Simulation summary

W2MnB2 (#127) was studied in r²SCAN, where its magnetic moment equals 0.00 μB/formula unit.
CaICl (Pmn21) was studied in r²SCAN+rVV10, where its magnetic moment equals 0.00 μB/formula unit.
Pu2HfH6 (#71) was studied in r²SCAN, where its magnetic moment equals 0.00 μB/formula unit.
Within vdW-DF-cx, SbSe (P-3m1) is found to have a magnetic moment of 0.00 μB/formula unit.
FeNi24Ga7 (Pm-3m) was studied in r²SCAN, where its magnetic moment equals 12.26 μB/formula unit.
Mg4VO5 (#87) was studied in GGA-PBEsol (remark: not the ground state), where its magnetic moment equals 3.0 μB/formula unit.
Sc3Hf2TiC4 (P-3m1) was studied in r²SCAN, where its magnetic moment equals 0.00 μB/formula unit.
Within r²SCAN+rVV10, CsRb3Cd4Cl12 (#204) is found to have a magnetic moment of 0.00 μB/formula unit.
GeNBr (#29) was studied in r²SCAN, where its magnetic moment equals 0.00 μB/formula unit.
Within HSE06, Ca2Fe6O11 (#166) is found to have a magnetic moment of 0.00 μB/formula unit.
Li7Sn2 (Imma) was studied in r²SCAN, where its magnetic moment equals 0.00 μB/formula unit.
AgInTe2 (silver indium telluride) (#141) was studied in r²SCAN, where its magnetic moment equals 0.00 μB/formula unit.